Computed values

Compound; Space group; Functional; vib. free energy (50 K) [meV atom⁻¹]; vib. free energy (100 K) [meV atom⁻¹]; vib. free energy (200 K) [meV atom⁻¹]; vib. free energy (298 K) [meV atom⁻¹]; vib. free energy (600 K) [meV atom⁻¹]; vib. free energy (1000 K) [meV atom⁻¹]
Sr4GeTe5; No. 79; r²SCAN+rVV10; 16; 8; -23; -66; -242; -536
InGaF4; C2/c; DFT-r2SCAN; 44; 40; 24; -3; -123; -340
yttrium chromium tungsten oxide YCrW2O8; No. 13; r²SCAN+U; 69; 68; 60; 44; -38; -202
lead oxide Pb3O4; No. 55; DFT-r2SCAN; 44; 40; 22; -4; -126; -345
Li2CdSiO4; No. 62; DFT-r2SCAN; 81; 80; 72; 58; -17; -170
HfTa(PO4)3; No. 161; DFT-r2SCAN; 93; 91; 83; 68; -8; -159
cubic K2LiAlF6; -; DFT-r2SCAN; 53; 51; 41; 21; -77; -265
HfTi5N5; C2/m; DFT-r2SCAN; 70; 69; 62; 49; -29; -187
potassium samarium sulfide KSmS2; No. 166; r²SCAN+rVV10; 31; 27; 8; -21; -155; -391
Cu2B2Se3S; No. 5; DFT-r2SCAN; 51; 49; 36; 13; -93; -292
PbGe(PO4)2; No. 15; DFT-r2SCAN; 90; 88; 80; 65; -12; -166
MnFeTi(PO4)3; No. 161; r²SCAN+U; 90; 89; 82; 68; -6; -154
NaMnAs; P4/nmm; DFT-r2SCAN; 29; 25; 6; -25; -161; -402
Pr-Zn compound PrZn2; No. 74; DFT-r2SCAN; 20; 14; -13; -52; -214; -490
Sr3ZnNiO6; R-3c; r²SCAN+U; 57; 55; 45; 26; -68; -251
platinum selenide PtSe2; No. 166; r²SCAN+rVV10; 30; 26; 7; -23; -158; -396
calcite-type InBO3; R-3c; DFT-r2SCAN; 97; 96; 89; 77; 7; -136
BiS2; C2/m; r²SCAN+rVV10; 31; 26; 4; -29; -171; -419
Bi2O2S; Pnnm; DFT-r2SCAN; 39; 34; 13; -16; -149; -383
yttrium cobalt carbide YCoC; No. 131; DFT-r2SCAN; 59; 56; 44; 24; -76; -265
CuSeO3; No. 14; r²SCAN+rVV10; 66; 64; 54; 36; -55; -231
tin tantalum oxide SnTaO3; No. 5; DFT-r2SCAN; 61; 58; 44; 23; -79; -270
Ga5P3Te2S; No. 25; DFT-r2SCAN; 37; 34; 16; -11; -137; -363
D023-ZrGa3; No. 139; DFT-r2SCAN; 28; 24; 4; -27; -165; -409
SnB4S7; No. 31; DFT-r2SCAN; 71; 70; 61; 46; -37; -201
B3N3H3Br3; No. 62; r²SCAN+rVV10; 155; 152; 140; 123; 44; -103
strontium calcium fluoride SrCaF2; No. 166; DFT-r2SCAN; 34; 31; 14; -14; -141; -369
Zn5TeSe4; I-4m2; DFT-r2SCAN; 27; 22; 0.0; -34; -179; -432
strontium nitride SrN2; No. 139; DFT-r2SCAN; 65; 63; 50; 29; -74; -265
Al2CO; No. 115; DFT-r2SCAN; 88; 88; 84; 74; 12; -122
La3ZnAlS7; P63; DFT-r2SCAN; 37; 34; 16; -11; -137; -362
thallium mercury chloride TlHg5Cl11; No. 12; r²SCAN+rVV10; 21; 12; -20; -63; -237; -529